Within a learned potential, quasi-harmonic to first order, at constant pressure, without any electrons' part, on a structure that the potential relaxed and DFT didn't, SrRh<sub>2</sub>O<sub>4</sub> (Pnma) is found to have a constant-pressure heat capacity at 300 K from a machine-learning potential of 131.6 J/(mol K).

In the lab, Mg2SiO4 (Pnma) shows a heat capacity of 118.5 J/(mol K) (298 K). Within a learned potential, quasi-harmonic to first order, at constant pressure, without any electrons' part, on a structure that the potential relaxed and DFT didn't, dimagnesium silicate (Mg2SiO4) (Pnma) is found to have a constant-pressure heat capacity at 300 K from a machine-learning potential of 117.6 J/(mol K).